Ti2MnIr (#123) by r²SCAN => unscreened Drude ħω_p 2.77 eV, minimum unscreened plasma energy over polarizations 2.54 eV, ħω of the lowest plasmon 13.21 eV, solar absorptance of an opaque sample 42 %, daylight transmittance of a 10 nm film 11 %, width of the hyperbolic region 0.00 eV
beta-In(IO3)3 by r²SCAN+rVV10 => absolute value of eQV_zz/h at the iodine nucleus 970 MHz, frequency of the uppermost I NQR line 290 MHz
GaCrMoTe4 (P3m1) by r²SCAN+rVV10 (remark: the magnetic order is undecided) => largest site-resolved magnetic moment 3.87 μ_B, saturation magnetic polarisation Js 0.21 T, unsigned degree of spin polarisation at EF 82 %, energy advantage of parallel spin alignment over the best alternative arrangement 0.0 meV per magnetic atom
tetragonal BiOCl (P4/nmm) by r²SCAN+rVV10 => Vzz(Bi) -14.3 ×10²¹ V/m², ηQ(Bi) 0.00, absolute value of eQV_zz/h at the bismuth nucleus 146 MHz, frequency of the uppermost Bi NQR line 24.3 MHz, Vzz(O) -0.37 ×10²¹ V/m², ηQ(O) 0.00
Mg5ZnTe6 (#162), under uniaxial strain of -1% in the [0001] direction by HSE06 => lowest zone-center optical phonon frequency (negative if imaginary) 53.08 cm-1
HoSeF (#62) by r²SCAN => mean atomic volume 21 Å3/atom
CsCaGaS3 (#63) by r²SCAN+rVV10 => computed lowest direct bandgap 2.40 eV
La3YPt4 (#2) by r²SCAN => total DOS at the Fermi energy calculated with SOC 0.69 per eV per atom, cohesion energy calculated with SO coupling 5.77 eV/atom
Ti2O3 (#15) by r²SCAN+U with independent particles and r²SCAN+U's gap, where absorption reaches 1 per μm (remark: by direct transitions alone, 0.10 eV above the indirect gap) => threshold energy hν for an absorption coefficient of 1 per micron 0.96 eV
cubic Dy2O3(110) deposited on monoclinic Lu2WO6(001) by r²SCAN+rVV10 => work of interfacial separation 2.83 J m⁻², shortest film–substrate distance 1.90 Å, interfacial dipole energy -1.60 eV
BaGe2Br6 (#12) by r²SCAN+rVV10 shifted to the HSE06 gap => computed excess of the optical onset over the energy gap 0.01 eV, direct absorption edge (α = 10 μm⁻¹) 2.69 eV, direct absorption coefficient at 589 nm 0.00 per μm, ideal solar cell efficiency η (thickness L = 0.5 μm, direct absorption) 9.0 %
MnMoN2 (#57) by HSE06 => computed lowest direct bandgap 1.65 eV